Simulation summary

orthorhombic InNi2Nd (Pmma) by r2SCAN → E_above_hull 0.0 meV atom⁻¹, N(E$_{F}$) 0.55 per eV per atom, γ$_{band}$ 5.20 mJ/(mol K²), density ρ 8.40 g cm⁻³
CaLaIr2Ga (Imm2) by r2SCAN → E_above_hull 0.0 meV atom⁻¹, cohesion energy 5.37 eV/atom, N(E$_{F}$) 0.56 per eV per atom, γ$_{band}$ 6.65 mJ/(mol K²), density ρ 9.88 g cm⁻³, ΔE$_{f}$ with SOC -0.733 eV/atom
Ca$_{3}$LaCo$_{8}$P$_{8}$ (P4/mmm) by r2SCAN → E_above_hull 1 meV atom⁻¹, cohesion energy 4.65 eV/atom, N(E$_{F}$) 0.50 per eV per atom, γ$_{band}$ 23.8 mJ/(mol K²), density ρ 5.60 g cm⁻³
PdAuSn4 (P4/mmm) by r2SCAN → E_above_hull 34 meV atom⁻¹, cohesion energy 3.61 eV/atom, N(E$_{F}$) 0.39 per eV per atom, γ$_{band}$ 5.52 mJ/(mol K²), density ρ 8.94 g cm⁻³, ΔE$_{f}$ with SOC -0.186 eV/atom
Ni$_{3}$Pt (Pmmm) by r2SCAN → E_above_hull 34 meV atom⁻¹, cohesion energy 4.97 eV/atom, N(E$_{F}$) 1.22 per eV per atom, γ$_{band}$ 11.48 mJ/(mol K²), density ρ 12.93 g cm⁻³, ΔE$_{f}$ with SOC -0.054 eV/atom
HfFeSn (Cmcm) by r2SCAN → E_above_hull 127 meV atom⁻¹, cohesion energy 4.90 eV/atom, N(E$_{F}$) 0.55 per eV per atom, γ$_{band}$ 3.87 mJ/(mol K²), density ρ 10.9 g cm⁻³, ΔE$_{f}$ with SOC -0.137 eV/atom
CaY$_{2}$Mg$_{3}$ (P4/mmm) by r2SCAN → E_above_hull 7 meV atom⁻¹, cohesion energy 2.68 eV/atom, N(E$_{F}$) 0.88 per eV per atom, γ$_{band}$ 12.48 mJ/(mol K²), density ρ 2.79 g cm⁻³
MnAl$_{10}$ (Fd$\bar{3}$m) by r2SCAN → E_above_hull 59 meV atom⁻¹, cohesion energy 3.58 eV/atom, N(E$_{F}$) 0.32 per eV per atom, γ$_{band}$ 8.2 mJ/(mol K²), density ρ 2.97 g cm⁻³
Ba$_{5}$PdAg$_{2}$O (Cmc2$_{1}$) by r2SCAN → E_above_hull 48 meV atom⁻¹, cohesion energy 3.38 eV/atom, N(E$_{F}$) 0.48 per eV per atom, γ$_{band}$ 10.17 mJ/(mol K²), density ρ 5.12 g cm⁻³
Mo3Al4Si2 (C2) by r2SCAN → E_above_hull 69 meV atom⁻¹, cohesion energy 4.84 eV/atom, N(E$_{F}$) 0.49 per eV per atom, γ$_{band}$ 10.44 mJ/(mol K²), density ρ 5.75 g cm⁻³
Zr$_{2}$Pt$_{3}$Ga$_{5}$ (Cmc2$_{1}$) by r2SCAN → E_above_hull 5 meV atom⁻¹, cohesion energy 5.12 eV/atom, N(E$_{F}$) 0.38 per eV per atom, γ$_{band}$ 8.9 mJ/(mol K²), density ρ 10.96 g cm⁻³, ΔE$_{f}$ with SOC -0.848 eV/atom
Ir$_{2}$NbAl (P4/mmm) by r2SCAN → E_above_hull 0.0 meV atom⁻¹, cohesion energy 6.94 eV/atom, N(E$_{F}$) 0.42 per eV per atom, γ$_{band}$ 3.96 mJ/(mol K²), density ρ 14.3 g cm⁻³, ΔE$_{f}$ with SOC -0.856 eV/atom
ScMn6Al6 (Imm2) by r2SCAN → E_above_hull 51 meV atom⁻¹, cohesion energy 3.75 eV/atom, N(E$_{F}$) 0.46 per eV per atom, γ$_{band}$ 14.0 mJ/(mol K²), density ρ 4.54 g cm⁻³
La$_{4}$SiAsS$_{2}$ (P2/m) by r²SCAN+rVV10 → E_above_hull 23 meV atom⁻¹, cohesion energy 5.77 eV/atom, N(E$_{F}$) 0.27 per eV per atom, γ$_{band}$ 5.04 mJ/(mol K²), density ρ 5.41 g cm⁻³
Zr2TiN2 (C2/m) by r2SCAN → E_above_hull 9 meV atom⁻¹, cohesion energy 6.77 eV/atom, N(E$_{F}$) 0.35 per eV per atom, γ$_{band}$ 4.10 mJ/(mol K²), density ρ 6.36 g cm⁻³
MgNiAu2 (I-4m2) by r2SCAN → E_above_hull 88 meV atom⁻¹, cohesion energy 3.57 eV/atom, N(E$_{F}$) 0.34 per eV per atom, γ$_{band}$ 3.24 mJ/(mol K²), density ρ 12.87 g cm⁻³, ΔE$_{f}$ with SOC -0.287 eV/atom
V$_{6}$AlGe (Pm$\bar{3}$) by r2SCAN → E_above_hull 53 meV atom⁻¹, cohesion energy 4.72 eV/atom, N(E$_{F}$) 1.09 per eV per atom, γ$_{band}$ 20.56 mJ/(mol K²), density ρ 6.24 g cm⁻³
MgMnPtO$_{6}$ (P$\bar{3}$1c) by r2SCAN → E_above_hull 210 meV atom⁻¹, cohesion energy 4.44 eV/atom, N(E$_{F}$) 0.40 per eV per atom, γ$_{band}$ 8.55 mJ/(mol K²), density ρ 7.00 g cm⁻³, ΔE$_{f}$ with SOC -1.379 eV/atom
YHfAu$_{6}$ (Pmm2) by r2SCAN → E_above_hull 1 meV atom⁻¹, cohesion energy 4.51 eV/atom, N(E$_{F}$) 0.33 per eV per atom, γ$_{band}$ 6.32 mJ/(mol K²), density ρ 15.96 g cm⁻³, ΔE$_{f}$ with SOC -0.646 eV/atom
Cu$_{10}$GaAl$_{6}$ (P$\bar{3}$1m) by r2SCAN → E_above_hull 86 meV atom⁻¹, cohesion energy 3.86 eV/atom, N(E$_{F}$) 0.20 per eV per atom, γ$_{band}$ 8.2 mJ/(mol K²), density ρ 6.50 g cm⁻³
TiMo$_{5}$Al$_{2}$ (P$\bar{4}$m2) by r2SCAN → E_above_hull 1 meV atom⁻¹, cohesion energy 5.28 eV/atom, N(E$_{F}$) 0.49 per eV per atom, γ$_{band}$ 9.36 mJ/(mol K²), density ρ 7.91 g cm⁻³
CrUSe3 (Pnma) by r2SCAN → E_above_hull 0.0 meV atom⁻¹, cohesion energy 4.58 eV/atom, N(E$_{F}$) 0.46 per eV per atom, γ$_{band}$ 5.40 mJ/(mol K²), density ρ 7.70 g cm⁻³, ΔE$_{f}$ with SOC -1.263 eV/atom
LaCoZn3 (P21/m) by r2SCAN → E_above_hull 133 meV atom⁻¹, cohesion energy 2.79 eV/atom, N(E$_{F}$) 0.35 per eV per atom, γ$_{band}$ 4.15 mJ/(mol K²), density ρ 7.04 g cm⁻³
Ca2LaMn4AmO12 (Pm) by r²SCAN+U → E_above_hull 18 meV atom⁻¹, N(E$_{F}$) 0.24 per eV per atom, γ$_{band}$ 11.2 mJ/(mol K²), density ρ 6.49 g cm⁻³, ΔE$_{f}$ with SOC -2.736 eV/atom
ZrTaV$_{4}$ (F$\bar{4}$3m) by r2SCAN → E_above_hull 77 meV atom⁻¹, cohesion energy 5.38 eV/atom, N(E$_{F}$) 1.38 per eV per atom, γ$_{band}$ 19.44 mJ/(mol K²), density ρ 8.39 g cm⁻³, ΔE$_{f}$ with SOC 0.006 eV/atom
InSn$_{4}$Te$_{5}$ (R$\bar{3}$m) by r²SCAN+rVV10 → E_above_hull 17 meV atom⁻¹, cohesion energy 3.20 eV/atom, N(E$_{F}$) 0.31 per eV per atom, γ$_{band}$ 7.2 mJ/(mol K²), density ρ 6.54 g cm⁻³, ΔE$_{f}$ with SOC -0.286 eV/atom
La$_{4}$YSe$_{5}$ (I4/mmm) by r²SCAN+rVV10 → E_above_hull 20 meV atom⁻¹, cohesion energy 5.69 eV/atom, N(E$_{F}$) 0.60 per eV per atom, γ$_{band}$ 14.1 mJ/(mol K²), density ρ 6.33 g cm⁻³
Sc$_{3}$RhIn$_{2}$ (Cmmm) by r2SCAN → E_above_hull 62 meV atom⁻¹, cohesion energy 4.39 eV/atom, N(E$_{F}$) 0.57 per eV per atom, γ$_{band}$ 8.04 mJ/(mol K²), density ρ 6.32 g cm⁻³
Ni3S4 (Fd-3m) by r2SCAN → E_above_hull 0.0 meV atom⁻¹, cohesion energy 4.17 eV/atom, N(E$_{F}$) 0.41 per eV per atom, γ$_{band}$ 6.72 mJ/(mol K²), density ρ 4.84 g cm⁻³; vs experimental value: density 4.746 g/cm³ (polydymite, 298 K, X-ray cell volume)
Ca11Re4O24 (I41) by r2SCAN → E_above_hull 1 meV atom⁻¹, cohesion energy 5.83 eV/atom, N(E$_{F}$) 0.12 per eV per atom, γ$_{band}$ 11.3 mJ/(mol K²), density ρ 5.27 g cm⁻³, ΔE$_{f}$ with SOC -2.720 eV/atom
WNi$_{9}$Al$_{2}$ (P4/mmm) by r2SCAN → E_above_hull 0.0 meV atom⁻¹, cohesion energy 5.07 eV/atom, N(E$_{F}$) 0.24 per eV per atom, γ$_{band}$ 6.7 mJ/(mol K²), density ρ 9.50 g cm⁻³, ΔE$_{f}$ with SOC -0.312 eV/atom
Ti$_{2}$TaMo$_{2}$ (R$\bar{3}$m) by r2SCAN → E_above_hull 0.0 meV atom⁻¹, cohesion energy 5.85 eV/atom, N(E$_{F}$) 1.10 per eV per atom, γ$_{band}$ 12.95 mJ/(mol K²), density ρ 9.48 g cm⁻³, ΔE$_{f}$ with SOC -0.137 eV/atom